First-principles data

Within r2SCAN, the (110) surface of rock-salt SnAs (space group Fm-3m) (ending in half a plane of SnAs over SnAs) is found to have an E_surf of 0.5 J/m2.

Within r2SCAN, the (123̄2) face of rhombohedral (CO₂)₃(Cl₂) (space group R3̄c) is found to have an E_surf of 0.0 J/m2.

Within r2SCAN, the (013) face of orthorhombic ZrIrSi (space group Pnma) is found to have an E_surf of 2.3 J/m2.

The (101) face of tetragonal PtAu₄ (space group I4/m) (10.3 Å film) was studied in PBEsol, where its E_surf equals 1.4 J/m2.

Within r2SCAN, the (213̄0) face of hexagonal SrAuHg₄ (space group P6̄) is found to have an E_surf of 0.4 J/m2.

The (112̄0) face of hexagonal CaIn₂ (space group P6₃/mmc) (7.3 Å film) was studied in r2SCAN (remark: doubtful: the cells may differ in a second way, such as a distortion that only some of them made, so their differences needn't come from the stated change), where its E_surf equals 0.8 J/m2.

Within r2SCAN, the (331) surface of K2SnH6 (space group Fm-3m) is found to have an E_surf of 0.1 J/m2.

Within r2SCAN, the (30-31) surface of LaAu2Zn3 (space group P6/mmm) is found to have an E_surf of 1.1 J/m2.

Within r²SCAN+rVV10, the (20-23) surface of LaScCu4 (space group P6/mmm) is found to have an E_surf of 1.5 J/m2.

Within r2SCAN, the (211) face of tetragonal LiFeCo₂ (space group P4/mmm) is found to have an E_surf of 1.4 J/m2.

The (101̄2) face of hexagonal Ti₄CuO₂ (space group P6₃/mmc) was studied in r2SCAN, where its E_surf equals 1.6 J/m2.

Within r2SCAN, the (001) face of triclinic KNa₂P₃O₉ (space group P1̄) (outermost layer O, subsurface 2 O) is found to have an E_surf of 0.2 J/m2.

Within rev-vdW-DF2, the (101̄0) face of rhombohedral sodium azide (space group R3̄m) (5.3 Å film) (remark: doubtful: it includes the strain energy of another functional's geometry) is found to have an E_surf of 0.5 J/m2.

Within r²SCAN+U, the (010) surface of Co2(SeO3)F2 (space group Pnma) (ending in F over Co) is found to have an E_surf of 0.8 J/m2.

The (3-1-21) surface of V12Cu3Ga4AlN4 (space group R3) was studied in PBEsol, where its E_surf equals 2.7 J/m2.

The (001) face of orthorhombic HfPdAu₂ (space group Pmmn) (15.0 Å film) was studied in HISS (remark: doubtful: it includes the strain energy of another functional's geometry), where its E_surf equals 1.5 J/m2.

The (112̄2) face of hexagonal Nb₅Ge₃B (space group P6₃/mcm) was studied in r2SCAN, where its E_surf equals 2.1 J/m2.

Within PET-OMat-S (machine-learned potential), the (112̄0) face of trigonal MgLaNi₂P₂ (space group P3̄m1) (5.9 Å film) is found to have an E_surf of 1.2 J/m2.

The (331̄) face of monoclinic ZnBe₂Se₃ (space group Cc) was studied in r²SCAN+rVV10, where its E_surf equals 0.7 J/m2.

The (10-10) surface of (NO)(PF6) (space group R3) was studied in r²SCAN+rVV10 (remark: perhaps lowered by a distortion), where its E_surf equals 0.2 J/m2.

The (112) surface of Sr2CuOsO6 (space group I4/m) (ending in half a plane of O over O) was studied in r2SCAN, where its E_surf equals 0.8 J/m2.

Within PET-OMat-S (machine-learned potential), the (100) face of tetragonal BaRhIrSn₂ (space group I4̄m2) (8.9 Å film) is found to have an E_surf of 0.8 J/m2.

Within r2SCAN, the (010) surface of ZnBeSnGeN4 (space group Pc) is found to have an E_surf of 1.7 J/m2.

Within r2SCAN, the (102) surface of SrCuSeF (space group P4/nmm) (ending in CuF over SrSe) is found to have an E_surf of 0.5 J/m2.